DFT results

According to DFT-PBEsol, a neutral oxygen monovacancy (V<sub>O</sub>) (4-fold site) in InScO<sub>3</sub> [#194] (30-site supercell, all Δμ = 0 relative to the elemental phases) has a formation energy of 4.69 eV. According to PET-MAD-S 1.6 (machine-learned potential), a neutral nitrogen monovacancy (V<sub>N</sub>) (next to 1 In and 5 Sc) in YSc<sub>6</sub>InN<sub>8</sub> [#65] (32-site supercell, all Δμ = 0 relative to the elemental phases) has a formation energy of 3.57 eV. At the DFT-PBE level, a neutral indium antisite on the aluminum site (In<sub>Al</sub>) in Cu<sub>2</sub>InAlO<sub>4</sub> [#58] (32-site supercell, all Δμ = 0 relative to the elemental phases) shows a formation energy of 3.86 eV. At the MACE-MPA-0+D3(BJ) (machine-learned potential) level, a neutral hafnium antisite on the titanium site (Hf<sub>Ti</sub>) (site 1 of 2) in HfTi<sub>2</sub>ZrS<sub>8</sub> [#10] (24-site supercell, all Δμ = 0 relative to the elemental phases) shows a formation energy of -0.88 eV. At the vdW-DF-C09 level, a neutral copper monovacancy (V<sub>Cu</sub>) in copper thiochromite (CuCr<sub>2</sub>S<sub>4</sub>) [#141] (28-site supercell, all Δμ = 0 relative to the elemental phases) (remark: doubtful: it includes the strain energy of another functional's geometry) shows a formation energy of 0.85 eV. According to DFT-r2SCAN, a neutral tin monovacancy (V<sub>Sn</sub>) (site 3 of 3) in Sn<sub>3</sub>SiGe<sub>4</sub> [#8] (32-site supercell, all Δμ = 0 relative to the elemental phases) has a formation energy of 1.74 eV. At the PBE+D3(BJ) level, a neutral tungsten monovacancy (V<sub>W</sub>) in NbWS<sub>3</sub>Te [#156] (24-site supercell, all Δμ = 0 relative to the elemental phases) shows a formation energy of 6.04 eV. At the DFT-PBEsol level, the neutral manganese self-interstitial (Mn<sub>i</sub>) in CsMnSb [#129] (24-site supercell, all Δμ = 0 relative to the elemental phases) shows a formation energy of 1.84 eV.